First-principles data

Within SevenNet-0+D3(BJ) (machine-learned potential), BiSb3STe5 (Pm, #6) is found to have a cell volume (Z = 1) of 306.4 Å³.
W9V2Nb (Immm, #71) was studied in PET-OMAD-S (machine-learned potential), where its cell volume equals 369.5 Å³ and its number of atoms in the cell equals 24.
Mo17Ti3FeNiS39 (P1, #1) was studied in r2SCAN meta-GGA, where its cell volume (Z = 1) equals 1121 Å³.
AgBaP (I4_1md, #109) was studied in r2SCAN meta-GGA, where its cell volume (Z = 4) equals 313.4 Å³.
Within r2SCAN meta-GGA, BiAuLi (F-43m, #216) is found to have a cell volume of 279.2 Å³ and a number of formula units Z of 4.
Within HSE06+D3(BJ), trigonal selenium is found to have a cell volume of 75.53 Å³, a number of atoms in the cell of 3 and a volume per atom of 25.18 Å³.
TlRbF2 (Amm2, #38) was studied in optB88-vdW (remark: doubtful: it relaxed to a cell whose proportions differ from the given one's by over 8%), where its cell volume (Z = 2) equals 180.5 Å³.
Within r2SCAN meta-GGA, Ti2VIr2CuAl2 (P-4m2) is found to have a cell volume of 113.3 Å³ and a number of atoms in the cell of 8.